1. NiMnSb(110) grown on boron oxide (10-11), fit 2: r2SCAN+rVV10 (remark: this method failed a lab check: work of separation) ideal work of separation 0.291 J/m²
2. PdSn4 on aluminum nitride (0001): r2SCAN interface energy 1.60 J/m²
3. I10IrTb6 [P-1, no. 2]: r2SCAN+rVV10 atomic volume 36.8 Å3/atom
4. K2SnTe4Zn [I-42m, no. 121]: perturbation theory (r2SCAN) electronic relative permittivity εel provided to AMSET 7.3
5. monoclinic HfO2, complex formed by an interstitial nitrogen atom and an interstitial hydrogen atom: HSE06 (remark: H_i–N_i(-2) can rearrange into a lower defect; the host may rearrange around H_i–N_i(-2); H_i–N_i can rearrange into a lower defect) metastable (−/2−) CTL above the VBM 2.79 eV, metastable (−/2−) CTL below the CBM 2.90 eV
6. Ba2InO6Ru [Fm-3m, no. 225]: r2SCAN mean net atomic charge of Ba from Bader analysis 1.59 e, mean net atomic charge of In from Bader analysis 2.01 e, mean net atomic charge of Ru from Bader analysis 2.12 e, mean net atomic charge of O from Bader analysis -1.22 e
7. Ag5AlGa [Cmcm, no. 63]: r2SCAN absolute value of the nuclear quadrupole coupling constant of aluminum 9.41 MHz, highest nuclear quadrupole resonance frequency of aluminum 2.78 MHz
8. LaCu [Pnma]: r2SCAN Cu–Cu nearest-neighbor distance 2.59 Å, NN La–Cu separation 2.93 Å
9. Rh2SbY2 [Immm, no. 71]: r2SCAN (remark: metallic, and in good metals electrons carry most of the heat) electronic contribution to the thermal conductivity at 300 K (Wiedemann–Franz law) 22 W/mK, K/μ 3.36, longitudinal sound velocity vL 4.56 km s⁻¹, transverse wave speed cT 2.10 km s⁻¹, average sound velocity 2.37 km s⁻¹, Debye temperature θD 255 K, minimal lattice thermal conductivity (k_min) 0.64 W/mK
10. K3LuBr6 [C2/m]: r2SCAN lowest zone-center optical phonon frequency (negative if imaginary) 15.39 1/cm, average high-frequency dielectric constant 2.671, static refractive index n(0) averaged over directions 1.634
11. palladium(111)/magnesium gallate (001) interface: r2SCAN+rVV10 with HSE06 band edges barrier height ΦBn 2.11 eV
12. CsAsF6 [R-3]: r2SCAN elastic tensor component C15 -0.7 GPa